First-principles data

Formula & Space group & System & Method & Band gap of the bands used, in HSE06 with spin-orbit coupling [eV] \\
\hline
MgHgTe2 & I-42d & temperature: 600, bands: hse06, carriers: electrons, doping: 19 & r2SCAN's bands fitted to HSE06's (with spin-orbit coupling) & 1.29 \\
Cu$_2$SiS$_3$ & Cmc2$_1$, No. 36 & - & r2SCAN's bands fitted to HSE06's (with spin-orbit coupling) & 2.47 \\